We ran r²SCAN on ZrGe5P8 (space group I-4) and found that its volume of the conventional unit cell is 552.8 Å³ and its number of atoms in the cell is 28.

We ran PBEsol on cubic Zr6AlSnC2 (space group Fm-3m, cubic) and found that its volume of the conventional unit cell is 728.9 Å³ and its number of formula units Z is 4.